Simulation summary

YSc₂Ru (space group Cmcm) by DFT (r2SCAN) → Y 4d projected DOS at the Fermi level (states/eV per Y atom) 0.92, Sc 3d projected DOS at the Fermi level (states/eV per Sc atom) 0.93, Ru 4d projected DOS at the Fermi level (states/eV per Ru atom) 0.24
Pb₂CdS₃ (space group Imm2) by r2SCAN shifted to the HSE06 gap + spin-orbit coupling → refractive index extrapolated to infinite wavelength 3.50, electronic part of the relative permittivity (εel) 12.3, index of refraction n for 589 nm light 4.25, optical anisotropy Δn in the long-wavelength limit 0.196, birefringence at 589 nm 0.134, photon energy at which the direct absorption coefficient reaches 1 μm⁻¹ 1.08 eV
CdSeO₃·H₂O (space group Pnma) by r2SCAN+rVV10 → ⟨q_Bader⟩(Cd) 1.40 e, ⟨q_Bader⟩(H) 0.63 e, ⟨q_Bader⟩(Se) 2.05 e, ⟨q_Bader⟩(O) -1.18 e
CsRuSe₂ (space group C2/c) by r2SCAN+rVV10 → absolute value of eQV_zz/h at the ruthenium nucleus 136 MHz, maximum ruthenium nuclear quadrupole resonance (NQR) frequency 40.9 MHz, EFG Vzz (Se) -14.3 ×10²¹ V/m², ηQ(Se) 0.37
PbSc2Te4 (space group C2/m) by r2SCAN+rVV10 → rigidity modulus 21 GPa, Young's modulus 53 GPa
Fe₂RhPd (space group P4/mmm) by DFT (r2SCAN) → electronic density of states at the Fermi level N(EF) 0.77 per eV per atom
Sc₂MoO₆ (space group P2₁/c) by DFT (r2SCAN) → crystal density 4.41 g/cm^3, energy above the lowest-energy combination of other phases 34 meV atom⁻¹, atomization energy per atom 6.49 eV/atom
Y6Ir2Ge (space group Immm) by DFT (r2SCAN) → electronic density of states N(EF) with SO coupling 0.52 per eV per atom